DFT results

Within vdW-DF-cx, trigonal Sr2Bi2Te5 (#164) is found to have a unit-cell volume (Z = 1) of 316.0 Å³.
Within EAM (force field), γ-CuTi-type TiAg is found to have a volume of the unit cell of 70.80 Å³ and a number of formula units Z of 2.
trigonal VRe2O8 (#164) was studied in r²SCAN+rVV10, where its unit-cell volume equals 164.4 Å³ and its number of formula units Z equals 1.
Within DFT (PBEsol), AuCo2Sn (P-6m2) is found to have a unit cell volume (Z = 1) of 65.22 Å³ and a volume per atom of 16.31 Å³.
Within PBE+U, tetragonal Rb3KCr2F12 (#115) is found to have a unit cell volume (18 atoms) of 324.4 Å³.
Within DFT (PBE), hexagonal Sc3Ti2Sn3 (#193) is found to have a volume of the conventional unit cell of 344.2 Å³ and a number of atoms in the cell of 16.
Within r²SCAN+SOC, hexagonal IrPdGe (#189) is found to have a cell volume V (Z = 3) of 135.6 Å³.
hexagonal CsY2TlTe4 (#187) was studied in PET-MAD-S 1.6 (machine-learned potential), where its unit cell volume equals 298.1 Å³ and its number of formula units Z equals 1.
BaCrN3 (P21/m) was studied in r2SCAN meta-GGA, where its unit cell volume equals 150.0 Å³ and its number of formula units Z equals 2.
Within r2SCAN meta-GGA, orthorhombic Ba2IrGa (#62) is found to have a unit cell volume (16 atoms) of 508.5 Å³.
orthorhombic LiLaTiO4 (#40) was studied in r2SCAN meta-GGA, where its unit cell volume (Z = 4) equals 371.0 Å³.
orthorhombic Na2SiO3 (disodium metasilicate) (#36) was studied in r²SCAN+rVV10, where its conventional cell volume (Z = 4) equals 302.2 Å³.
trigonal GaAlAs2 (#156) was studied in GFN1-xTB (tight binding), where its volume of the unit cell equals 91.22 Å³ and its number of formula units Z equals 1.
Within r2SCAN meta-GGA, orthorhombic CsSrMnCrN4 (#57) is found to have a unit cell volume (32 atoms) of 536.3 Å³ and a volume per atom of 16.76 Å³.
Within DFT (PBEsol), orthorhombic Hf2ZnN (#63) is found to have a unit cell volume of 234.9 Å³ and a number of atoms in the cell of 16.
In4ClBr3 (Cmmm) was studied in PET-MAD-S 1.6 (machine-learned potential), where its unit cell volume equals 487.8 Å³ and its number of formula units Z equals 2.